Calculated properties

| Formula | Functional | Remark | Result |
|---|---|---|---|
| HfRh/GaN(000-1) metal-semiconductor junction | r²SCAN with HSE06 band edges | this method failed its lab check | electron barrier 0.99 eV; hole barrier 2.16 eV |
| SrTl(110)/MoO3(100) | r²SCAN+rVV10 with HSE06 band edges | this method failed a lab check: a barrier's change between two metals on one substrate | electron barrier 0.24 eV; hole barrier 2.96 eV |
| Bi/Ge(001) metal-semiconductor junction | r²SCAN with HSE06 band edges | - | electron barrier 0.48 eV; hole barrier 0.18 eV |
| Nb5Ge3(110)/tetragonal HfO2(100) | r²SCAN+rVV10 with HSE06 band edges | this method failed a lab check: a barrier's change between two metals on one substrate | electron barrier 2.13 eV; hole barrier 4.17 eV |
| TiAlN2(001) [rock salt (100)]/SrAs(10-10) | r²SCAN+rVV10 with HSE06 band edges | this method failed a lab check: a barrier's change between two metals on one substrate | electron barrier -0.06 eV; hole barrier 0.63 eV |
| TaMoN/SiGe(001) metal-semiconductor junction | r²SCAN with HSE06 band edges | this method failed its lab check | electron barrier 0.77 eV; hole barrier 0.27 eV |
| Ti2N/GaAs(001) metal-semiconductor junction | r²SCAN with HSE06 band edges | this method failed its lab check | electron barrier 0.61 eV; hole barrier 0.62 eV |
| Mo(110) in contact with wolframite-type InTaO4(010) | r²SCAN+rVV10 with HSE06 band edges | - | electron barrier 1.07 eV |
| Sb(0001) in contact with calcite-type CaCO3(10−14) | r²SCAN+rVV10 with HSE06 band edges | - | electron barrier 3.85 eV |
| TaGe2/InAlAs2(001) metal-semiconductor junction | r²SCAN with HSE06 band edges | this method failed a lab check: a barrier's change between two contacts on one III–V crystal; this method failed a lab check: a barrier's change between two nitrides or other such compounds on Si or Ge | electron barrier 0.644 eV; hole barrier 0.717 eV |
| Pd2Si(0001)/Rb2S3(110) | r²SCAN+rVV10 with HSE06 band edges | this method failed a lab check: a barrier's change between two metals on one substrate | electron barrier 1.18 eV; hole barrier 1.21 eV |
| Ba on c-BN(110) | r²SCAN with HSE06 band edges | this method failed its lab check | electron barrier 1.66 eV; hole barrier 4.12 eV |